DFT results

r2SCAN+rVV10 shifted to the HSE06 gap gives tetragonal Rb5AgPoO2 [P4/mmm] a calculated absorption onset relative to the band gap of 0.61 eV, a direct absorption edge (α = 10 μm⁻¹) of 3.41 eV, an α_dir(589 nm) of 0.00 per μm and a maximum theoretical PV efficiency for a 0.5-micrometer-thick absorber (direct absorption only) of 6.0 %.

r2SCAN shifted to the HSE06 gap + SOC gives monoclinic Li3YSc2Te6 [C2/m] a calculated absorption onset relative to the band gap of 0.79 eV, a direct absorption edge (α = 10 μm⁻¹) of 2.16 eV, an α_dir(589 nm) of 8.3 per μm and a maximum theoretical PV efficiency for a 0.5-micrometer-thick absorber (direct absorption only) of 12.2 %.

r2SCAN+rVV10 shifted to the HSE06 gap predicts that orthorhombic KLiCe2Se4 [Cmcm] has a calculated absorption onset relative to the band gap of 0.62 eV, a direct absorption edge (α = 10 μm⁻¹) of 4.52 eV, an α_dir(589 nm) of 0.00 per μm and a maximum theoretical PV efficiency for a 0.5-micrometer-thick absorber (direct absorption only) of 4.4 %.

r2SCAN shifted to the HSE06 gap + SOC predicts that tetragonal Cs2Sr2BiSb [P4mm] has a calculated absorption onset relative to the band gap of 0.41 eV, a direct absorption edge (α = 10 μm⁻¹) of 2.18 eV, an α_dir(589 nm) of 8.3 per μm and a maximum theoretical PV efficiency for a 0.5-micrometer-thick absorber (direct absorption only) of 23.5 %.

r2SCAN+rVV10 shifted to the HSE06 gap gives CaYCuTeSe2 [Cmcm] a calculated absorption onset relative to the band gap of 0.86 eV, a direct absorption edge (α = 10 μm⁻¹) of 3.04 eV, an α_dir(589 nm) of 0.63 per μm and a maximum theoretical PV efficiency for a 0.5-micrometer-thick absorber (direct absorption only) of 14.5 %.

r2SCAN+U shifted to the HSE06 gap gives triclinic Sr5FeMo4O15 [P1] a calculated absorption onset relative to the band gap of 0.27 eV, a direct absorption edge (α = 10 μm⁻¹) of 1.51 eV, an α_dir(589 nm) of 20 per μm and a maximum theoretical PV efficiency for a 0.5-micrometer-thick absorber (direct absorption only) of 26.4 %.

r2SCAN+U shifted to the HSE06 gap predicts that BaMn3(PO4)3 [Imma] has a calculated absorption onset relative to the band gap of 0.01 eV, a direct absorption edge (α = 10 μm⁻¹) of 1.87 eV, an α_dir(589 nm) of 15 per μm and a maximum theoretical PV efficiency for a 0.5-micrometer-thick absorber (direct absorption only) of 32.2 %.

r2SCAN shifted to the HSE06 gap predicts that LiPm2OsO6 [P21/c] (remark: 4f levels left out) has a calculated absorption onset relative to the band gap of 0.28 eV, a direct absorption edge (α = 10 μm⁻¹) of 2.88 eV, an α_dir(589 nm) of 0.00 per μm and a maximum theoretical PV efficiency for a 0.5-micrometer-thick absorber (direct absorption only) of 8.0 %.